Rh7Ir3 [C2/m, No. 12] was studied in r2SCAN, where its bulk modulus equals 312 GPa.

Within HSE06 + spin-orbit coupling, conduction-band electrons in Ca2MgO3 [Immm, No. 71] is found to have a highest power factor over relaxation time (with a coefficient of at least 100 microvolt per K, 300 K) of 8.2 ×10¹⁰ W/(m K² s).

A15 trimolybdenum silicide [Pm-3n, No. 223] was studied in r2SCAN+rVV10, where its lattice constant a equals 4.875 Å. Measurements on Mo3Si (Pm-3n) find a = 4.893 Å (Cr3Si type, annealed).

Within r2SCAN + spin-orbit coupling, Ba3Sr2CaS6 [C2/m, No. 12] is found to have a valence split off energy of 0.12 eV, a valence spin splitting of 0.00 meV, a valence spin splitting coefficient α of 0.00 eV Å, a conduction spin splitting of 0.00 meV and a conduction spin splitting coefficient α of 0.00 eV Å.

Within r2SCAN+U, Cu2Mn2O7 [Fdd2, No. 43] is found to have an electron mass (along c) of 1.3 m_e, an electron mass (along b) of 1.8 m_e and an electron mass (along a) of 9.3 m_e.

ordered LiGa0.5Al0.5Se2 [I-4, No. 82] was studied in r2SCAN, where its electron mass (in the ab plane) equals 0.34 m_e and its electron mass (along c) equals 0.38 m_e.

NbPt2 [Immm, No. 71] was studied in SCAN, where its density of states within about 0.2 eV of the Fermi level equals 0.484 states/eV per atom and its mean Fermi velocity equals 6.711 10⁵ m/s.

C16H9MnO6 [P-1] was studied in r2SCAN+rVV10, where its volume equals 11 Å³ per atom.